First-principles data

| Compound | Space group | Functional | Remark | Linear birefringence (e-ray index minus o-ray index) |
|---|---|---|---|---|
| TaSbO5 | No. 85 | DFT-PBEsol | doubtful: two programs disagree under PBEsol | 0.044 |